First-principles data

C-Si glass (46 at.% Si, balance C, density 2.598 g/cm³); r2SCAN+rVV10 (remark: a learned potential made the glass; the glass is under strong stress); S_vib(300 K): 1.29 k_B per atom; zero-point energy: 100 meV atom⁻¹
YCoSi [P4/nmm]; PBEsol+DMFT; Sommerfeld coefficient γ: 8.157 mJ/(mol K²)
NiZn7 [Fm-3m]; PBEsol+DMFT; Sommerfeld coefficient γ: 4.384 mJ/(mol K²)
Hf6Zr3O [Cmc21]; DFT (r2SCAN); energy above the hull (EAH): 21 meV atom⁻¹; cohesive energy (E_coh): 6.40 eV per atom; electronic density of states at the Fermi level N(EF): 0.51 per eV per atom; γ_band: 12.0 mJ/(mol K²); density: 10.92 g cm⁻³; ΔEf with SOC: -0.596 eV per atom